Calculated properties

CdZnSeTe [R3m]; PBE+D3(BJ); unit-cell volume (hexagonal axes): 343.7 Å³; number of formula units Z: 3; volume per atom: 28.64 Å³
CsRbIn2I6 [Fm-3m]; r2SCAN+rVV10; unit-cell volume (40 atoms): 1753 Å³
SrNiPdO4 [Imma]; r2SCAN+U; unit-cell volume: 364.0 Å³; number of formula units Z: 4; volume per atom: 13.00 Å³
Pb2ZnBeAs4 [No. 1]; r2SCAN meta-GGA; unit-cell volume: 400.3 Å³; number of formula units Z: 2
NaAlSi [P-6m2]; r2SCAN meta-GGA; unit-cell volume: 71.83 Å³; number of formula units Z: 1
Pt2YGe2 [No. 129]; GGA-PBEsol; unit-cell volume (10 atoms): 181.3 Å³; volume per atom: 18.13 Å³
SnHf2GeO8 [No. 65]; r2SCAN meta-GGA; unit-cell volume (24 atoms): 279.0 Å³; volume per atom: 11.63 Å³
Ga2AgBa [No. 63]; r2SCAN meta-GGA; unit-cell volume: 404.0 Å³; number of formula units Z: 4
FeCuCa2O3Se [No. 129]; r2SCAN meta-GGA; unit-cell volume: 226.5 Å³; number of formula units Z: 2
NiCo3Sc2 [No. 166]; r2SCAN meta-GGA; unit-cell volume (hexagonal axes, 18 atoms): 246.1 Å³
Pt2AuIn [P4/mmm]; MS1; unit-cell volume (Z = 1): 65.22 Å³
In16BeGe7Te32 [No. 82]; GGA-PBEsol; unit-cell volume (Z = 2): 3871 Å³
CaScAgTe3 [Cmcm]; r2SCAN meta-GGA; unit-cell volume (Z = 4): 675.7 Å³; volume per atom: 28.15 Å³
Ca2Bi3 [C2/m]; HSE06 hybrid DFT; unit-cell volume (10 atoms): 323.6 Å³
NiCo2RuSi8 [No. 123]; r2SCAN meta-GGA; unit-cell volume (Z = 1): 158.3 Å³
Cu4Si2SeS5 [No. 8]; r2SCAN meta-GGA; unit-cell volume (24 atoms): 431.5 Å³